DFT results

BaSi2S5 (space group Fd-3m) was studied in r2SCAN+rVV10, where its elastic constant C11 equals 70.0 GPa, its elastic constant C12 equals 18.4 GPa and its elastic constant C44 equals 12.0 GPa.

Zr₃IrS (space group #63) was studied in r²SCAN, where its elastic constant C44 equals 68.7 GPa, its elastic constant C55 equals 73.2 GPa and its elastic constant C66 equals 83.3 GPa.

neighborite (sodium magnesium fluoride) was studied in r²SCAN, where its elastic constant C44 equals 41.9 GPa, its elastic constant C55 equals 50.4 GPa and its elastic constant C66 equals 48.4 GPa.

Within r2SCAN+rVV10, ScTeSe₄ (space group #12) is found to have an elastic constant C46 of 0.3 GPa.